Computed values

Task: estimate the r²SCAN+rVV10 result for lead mercury chloride (PbHg₂Cl₆) (P-1, no. 2).
Answer: unit cell volume (9 atoms) 251.9 Å³ and volume per atom 27.99 Å³

Task: estimate the PBEsol result for the Ta-Mo-Pt compound TaMo₂Pt (Ama2, no. 40).
Answer: unit cell volume 252.8 Å³, number of atoms in the cell 16 and volume per atom 15.80 Å³

Task: estimate the OFR2 result for O₄Sc₄Se₃ (Amm2, no. 38).
Answer: unit cell volume (22 atoms) 331.6 Å³

Q: What does r²SCAN+rVV10 give for gadolinium indium bromide (GdInBr₆) (C2, no. 5)?
A: The unit cell volume (Z = 2) is 526.9 Å³.

Q: What does r2SCAN give for hafnium zirconium titanium silicide (HfZr₄TiSi₄) (P4/m, no. 83)?
A: The unit cell volume is 181.4 Å³ and the number of formula units Z is 1.

Task: estimate the r2SCAN result for BaHPPt (P2₁3, no. 198).
Answer: unit cell volume (Z = 4) 301.3 Å³

Task: estimate the HSE06+D3(BJ) result for α-As2Te3 (C2/m).
Answer: unit cell volume 530.3 Å³, number of atoms in the cell 20 and volume per atom 26.51 Å³

Q: What does PET-MAD-S 1.6 (machine-learned potential) give for lead tin selenide (Pb₃Sn₂Se₅) (C2/m, no. 12)?
A: The unit cell volume is 575.3 Å³, the number of atoms in the cell is 20 and the volume per atom is 28.77 Å³.